First-principles data

At the r2SCAN level, rhombohedral NbInMg₂O₆ [R3] shows a strongest Raman line of 282 cm-1, a strongest Raman line percent of area of 13, a strongest Raman line efficiency of 70 ×10⁻⁹ per cm per sr, a total Raman efficiency of 550 ×10⁻⁹ per cm per sr and a mean electronic permittivity of 4.18.